Calculated properties

PET-MAD, harmonic, at constant volume, on a structure that the potential relaxed and DFT didn't run on AuInHfO5 in P1 finished: harmonic vibrational heat capacity at T = 298 K using a machine-learning force field (MLFF) = 154.4 J/(mol K)
a learned potential, harmonic, at constant volume, without any electrons' part, on a structure that the potential relaxed and DFT didn't run on RhNb7S16 in Pmma finished: harmonic vibrational heat capacity at T = 298 K using a machine-learning force field (MLFF) = 521 J/(mol K)
PET-MAD, harmonic, at constant volume, on a structure that the potential relaxed and DFT didn't run on Ca1 Ga5 Si3 in P21/m finished: harmonic vibrational heat capacity at T = 298 K using a machine-learning force field (MLFF) = 202.5 J/(mol K)
a learned potential, harmonic, at constant volume, without any electrons' part, on a structure that the potential relaxed and DFT didn't run on Al23 B8 N32 Sn1 in P1 finished: harmonic vibrational heat capacity at T = 298 K using a machine-learning force field (MLFF) = 896 J/(mol K)
PET-OMat, harmonic, at constant volume, on a structure that the potential relaxed and DFT didn't run on Cu1 Ni1 V2 in P21/m finished: harmonic vibrational heat capacity at T = 298 K using a machine-learning force field (MLFF) = 92.0 J/(mol K)
PET-OMat, harmonic, at constant volume, on a structure that the potential relaxed and DFT didn't run on Cu1 O6 Pt2 Sc1 in P-1 finished: harmonic vibrational heat capacity at T = 298 K using a machine-learning force field (MLFF) = 190 J/(mol K)
PET-MAD, harmonic, at constant volume, on a structure that the potential relaxed and DFT didn't run on Cd2 Cu2 O5 in Pna21 finished: harmonic vibrational heat capacity at T = 298 K using a machine-learning force field (MLFF) = 176.4 J/(mol K)
PET-OMat, harmonic, at constant volume, on a structure that the potential relaxed and DFT didn't run on Cu1 O4 Sc2 in P4/ncc finished: harmonic vibrational heat capacity at T = 298 K using a machine-learning force field (MLFF) = 138.6 J/(mol K)
a learned potential, harmonic, at constant volume, without any electrons' part, on a structure that the potential relaxed and DFT didn't run on Ni1 Si4 Ta11 in P-1 finished: harmonic vibrational heat capacity at T = 298 K using a machine-learning force field (MLFF) = 363 J/(mol K)
a learned potential, harmonic, at constant volume, without any electrons' part, on a structure that the potential relaxed and DFT didn't run on Al2 B2 Ba3 F2 O10 Ti1 in Amm2 finished: harmonic vibrational heat capacity at T = 298 K using a machine-learning force field (MLFF) = 356 J/(mol K)
a learned potential, harmonic, at constant volume, on a structure that the potential relaxed and DFT didn't run on Ga1 Mg6 Na3 O24 P6 in R-3c, element: Mg finished: harmonic vibrational heat capacity at T = 298 K using a machine-learning force field (MLFF) = 652 J/(mol K)
a learned potential, harmonic, at constant volume, on a structure that the potential relaxed and DFT didn't run on F6 Ge1 N2 O8 S2 in P-1 finished: harmonic vibrational heat capacity at T = 298 K using a machine-learning force field (MLFF) = 332 J/(mol K)
PET-MAD, harmonic, at constant volume, on a structure that the potential relaxed and DFT didn't run on Bi1 Pt1 S3 in P3 finished: harmonic vibrational heat capacity at T = 298 K using a machine-learning force field (MLFF) = 114.5 J/(mol K)
a learned potential, harmonic, at constant volume, without any electrons' part, on a structure that the potential relaxed and DFT didn't run on Ga1 Nb2 Ti1 in Ama2 finished: harmonic vibrational heat capacity at T = 298 K using a machine-learning force field (MLFF) = 94.8 J/(mol K)
PET-MAD, harmonic, at constant volume, on a structure that the potential relaxed and DFT didn't run on Ge1 S7 Ta1 W1 in P2/m finished: harmonic vibrational heat capacity at T = 298 K using a machine-learning force field (MLFF) = 218 J/(mol K)
PET-MAD, harmonic, at constant volume, on a structure that the potential relaxed and DFT didn't run on Ag2 O4 Sc1 Y1 in Pbcm finished: harmonic vibrational heat capacity at T = 298 K using a machine-learning force field (MLFF) = 163.2 J/(mol K)